Computed values

Formula & Space group & Case & Theory & Remark & Result & measured \\
\hline
PrBi$_{8}$Fe$_{7}$(BO$_{3}$)$_{16}$ & R3 & - & r2SCAN+U & - & calculated density 5.86 g/cm³; E$_{hull}$ (compound itself excluded from the hull) 23 meV/atom & - \\
SrScC$_{3}$ & C2/m & - & r2SCAN+rVV10 & - & incompressibility 64 GPa & - \\
Ta4Nb2In3C3 & C2/c & - & r²SCAN & - & computed E$_{g}$ (with SOC) 0.00 eV & - \\
CaSn(BO3)2 & R-3 & - & r²SCAN & - & calculated density 4.17 g/cm³; cohesive energy (E$_{coh}$) 6.11 eV atom⁻¹ & density 4.2 g/cm³ (nordenskioldine, dolomite type, measured specific gravity) \\
lithium decahydrodecaborate (Li$_{2}$B$_{10}$H$_{10}$) & P6$_{4}$22 & - & HSE & - & computed VBM–CBM gap 6.01 eV & - \\
Ta$_{2}$Nb$_{2}$RuCo$_{7}$ & C2/m & Zn atom occupying a Co lattice site (Zn$_{\mathrm{Co}}$) (site 3 of 4), 1 in 21 & r²SCAN & doubtful & substitutional energy -2.86 eV & - \\
Rh$_{2}$Ir$_{3}$ & I4/mmm & - & r²SCAN & - & d$_{NN}$(Ir–Ir) 2.69 angstrom; first-neighbor distance r(Rh–Ir) 2.70 angstrom & - \\
LaNiO$_{3}$ & R-3c & - & r2SCAN+U & - & first-neighbor distance r(Ni–O) 1.95 angstrom; first-neighbor distance r(La–O) 2.45 angstrom & - \\
AgIO4 & I41/a & - & LAK & - & computed VBM–CBM gap 0.63 eV & band gap 1.69 eV (direct) \\
Sr$_{3}$CaS$_{4}$ & Cmmm & - & r2SCAN+rVV10 & - & distance to the convex hull 14 meV/atom; cohesive energy (E$_{coh}$) 5.02 eV atom⁻¹; calculated density 3.42 g/cm³ & - \\
1L-BN/1L-MgPSe$_{3}$ & - & - & r2SCAN+rVV10 with HSE06 band edges & - & conduction-band edge of BN above that of MgPSe$_{3}$ 2.49 eV & - \\
MgCl$_{2}$(0001) with a Bi$_{4}$Se$_{3}$(0001) overlayer & - & - & r2SCAN+rVV10 & - & minimum distance across the interface d$_{min}$ 3.76 angstrom; interface dipole potential step ΔV 0.189 eV & - \\
VGe & P2$_{1}$3 & - & r²SCAN & - & V/N 14.2 Å³/atom & - \\
YRh$_{6}$As$_{4}$ & P-6m2 & - & r²SCAN & - & average Bader charge of Y 1.80 e; average Bader charge of Rh -0.24 e; average Bader charge of As -0.09 e & - \\
CaRhO6I & P312 & - & HSE06+BSE & - & lowest optically allowed excitonic transition energy 2.469 eV & - \\
ScGa$_{7}$N$_{8}$ & Cm & Ga-on-N antisite defect (Ga$_{\mathrm{N}}$), site 2a at 0.69 0 0.0 & r2SCAN with HSE06 band edges & further charges may be stable & free-to-bound emission linewidth at 300 K (electron capture in charge state +4) 0.49 eV & - \\
MnInBO$_{5}$ & C2/c & - & r2SCAN+U & - & calculated density 5.73 g/cm³; E$_{hull}$ (compound itself excluded from the hull) 86 meV/atom & - \\
monoclinic InGaAl4As6 & Cm & - & GGA-PBEsol & - & heat of formation -0.36 eV atom⁻¹ & - \\
Na$_{2}$TlW$_{2}$Mo$_{2}$O$_{12}$ & Pmma & - & r²SCAN & - & incompressibility 219 GPa & - \\
MnIn3O6 & R-3 & - & HSE & - & highest Mn on-site moment magnitude within atom-centered spheres 4.24 μ_B & - \\
YClF$_{2}$ & Cmcm & - & r²SCAN & - & number of 4d electrons per yttrium atom in filled states 1.0; band center ε_4d − E$_{VBM}$ of occupied Y states -3.68 eV; number of 3p electrons per chlorine atom in filled states 5.5; band center ε_3p − E$_{VBM}$ of occupied Cl states -1.30 eV; number of 2p electrons per fluorine atom in filled states 5.6; band center ε_2p − E$_{VBM}$ of occupied F states -3.76 eV & - \\
TlMnIBr2 & P21/m & - & r2SCAN+U+rVV10 shifted to the HSE06 gap & - & direct-transition absorption onset at α = 1 × 10⁴ cm⁻¹ 4.10 eV; computed excess of the optical onset over the energy gap 0.44 eV; direct-transition absorption onset at α = 10 × 10⁴ cm⁻¹ 4.29 eV; coefficient of direct absorption for 589 nm light 0.00 per μm; ideal solar cell efficiency for a 0.5 μm thick absorber with direct absorption only 0.1 % & - \\
RbLiPaS3 & Cmcm & - & r2SCAN+rVV10 & - & average volume of rubidium atoms by Bader partitioning 27.9 Å³; average volume of lithium atoms by Bader partitioning 3.4 Å³; average volume of protactinium atoms by Bader partitioning 20.5 Å³; average volume of sulfur atoms by Bader partitioning 34.2 Å³ & - \\
MgFeP$_{2}$O$_{7}$ & P-1 & - & r2SCAN+U & - & modulus of elasticity in shear 43.2 GPa; elastic modulus 106 GPa; lateral contraction ratio ν 0.22; calculated density 3.32 g/cm³; incompressibility K 48.0 GPa; A$_{U}$ 2.9 & - \\
half-Heusler titanium nickel stannide & - & (111) surface, outermost layer Ti, subsurface Ni, from the bulk band edges & HSE & - & surface ionization potential 3.99 eV & - \\
PtHg$_{4}$ & Im-3m & - & r²SCAN & - & reflectance at 450 nm 50 %; reflectance at 550 nm 63 %; reflectance at 633 nm 66 %; reflectance at 650 nm 66 % & - \\
8H-carborundum & P6$_{3}$mc & - & r²SCAN & - & cohesive energy (E$_{coh}$) 6.44 eV atom⁻¹; calculated density 3.22 g/cm³ & SiC (phase not stated): cohesive energy 295 kcal/mol, or 6.4 eV per atom (four-coordinate structure), density 3.2 g/cm³ (fibre) \\
rubidium beryllium borate fluoride (RbBe$_{2}$(BO$_{3}$)F$_{2}$) & R32 & - & r2SCAN shifted to the HSE06 gap & - & n(E ⊥ c) at 589 nm 1.49; refractive index at 589 nm for light polarized along c 1.45 & - \\
Ta$_{3}$As & C2/c & (100) surface, outermost layer Ta, subsurface Ta and Ta & r²SCAN & - & Δz of surface Ta (positive away from the slab center) -0.38 angstrom & - \\
Sr$_{2}$BiNbO$_{6}$ & C2/m & - & GGA-PBEsol & - & lowest zone-center optical phonon frequency (negative if imaginary) -52.59 1/cm; orientationally averaged electronic relative permittivity ε$_{r}$,∞ 5.968; mean long-wavelength refractive index 2.443 & - \\
RaAg6Se4 & I4/mmm & - & r²SCAN & - & first-neighbor distance r(Ag–Se) 2.76 angstrom; first-neighbor distance r(Ra–Se) 3.54 angstrom & - \\
CaCo$_{2}$Mn$_{4}$O$_{12}$ & P1 & - & r2SCAN+U+rVV10 & - & 24 component of the elastic stiffness tensor in Voigt notation 0.0 GPa; 25 component of the elastic stiffness tensor in Voigt notation 2.5 GPa; 26 component of the elastic stiffness tensor in Voigt notation 0.1 GPa; 34 component of the elastic stiffness tensor in Voigt notation 0.0 GPa; 35 component of the elastic stiffness tensor in Voigt notation 0.1 GPa; 36 component of the elastic stiffness tensor in Voigt notation 0.5 GPa & - \\